NiTi2O5 in Cmcm, orthorhombic was studied in GW (G₀W₀@r2SCAN), where its calculated band gap Eg equals 2.57 eV.
Within r2SCAN, the (010) facet of CdZnSeTe in Cc, monoclinic (4.3 Å film) is found to have a surface ionization potential (IP) of 5.86 eV.
Within r2SCAN+U, TlMn4O8 in C2/m, monoclinic is found to have a magnetization of 0.77 T and an electron spin polarisation at εF of 100 %.
Pd7Ge in Fm-3m, cubic (+1.2% biaxial strain in the (001) plane) was studied in PBEsol, where its density of states N(E) averaged over approximately EF ± 0.2 eV equals 1.295 states/eV per atom, its strain energy Es equals 1.494 meV per atom and its avg. in-plane stress (+ = tension) equals 1.440 GPa.
LaAg2AlPb in I4mm, tetragonal (1 + 1 superlattice) was studied in r2SCAN, where its density of states N(E) averaged over approximately EF ± 0.4 eV equals 0.380 states/eV per atom.
Within r2SCAN+rVV10, Cs2RuBr6 in Fm-3m, cubic is found to have a number of 5p electrons per cesium atom in filled states of 6.0, a centroid of the occupied Cs 5p PDOS (E_VBM = 0) of -7.13 eV, a number of 4d electrons per ruthenium atom in filled states of 6.5, a centroid of the occupied Ru 4d PDOS (E_VBM = 0) of -3.18 eV, a number of 4p electrons per bromine atom in filled states of 5.4 and a centroid of the occupied Br 4p PDOS (E_VBM = 0) of -2.18 eV.
Within r2SCAN, Ti6SeO5 in P-62m (+2% biaxial strain in the (10-10) plane, other dimensions held) is found to have an average distance from each atom to its closest neighbor of 2.219 Å, a d_min(O–first shell) of 2.180 Å and a d_max from O to its first coordination shell of 2.370 Å.
Ca2Mg(CO3)3 in P31c was studied in r2SCAN, where its electron density-of-states effective mass equals 2.3 m_e, its conduction-band effective DOS at 300 K equals 8.9e+19 per cm³, its energy separation to the next conduction band equals 0.00 eV, its hole effective mass equals 7.3 m_e, its mh* (DOS) equals 16 m_e and its effective valence band density of states (300 K) equals 1.6e+21 per cm³.